First-principles data

Crystal	Space group	Theory	Result
Ga2InO6Sc	P-3m1, No. 164	r2SCAN	volume of the conventional unit cell (10 atoms) 112.5 Å³
Mg5NiO8Zn2	P4/mmm, No. 123	r2SCAN+U	volume of the conventional unit cell 150.2 Å³; number of formula units Z 1
CsNaPbTe2	I-4m2, No. 119	r2SCAN	volume of the conventional unit cell 421.9 Å³; number of formula units Z 2
Mo2WRuCN	C2	PET-OMat-S (machine-learned potential)	volume of the conventional unit cell (Z = 2) 146.0 Å³; volume per atom 12.17 Å³
Th3As4	I-43d	r2SCAN+rVV10	volume of the conventional unit cell (Z = 4) 699.7 Å³
Cu2CdGeTe4	I-42m	r2SCAN	volume of the conventional unit cell (Z = 2) 458.6 Å³
AuGa8Zn2	C2/m, No. 12	r2SCAN	volume of the conventional unit cell (22 atoms) 408.3 Å³
AuMnO2	R-3m, No. 166	BLYP	volume of the conventional unit cell (hexagonal axes) 160.5 Å³; number of atoms in the cell 12; volume per atom 13.37 Å³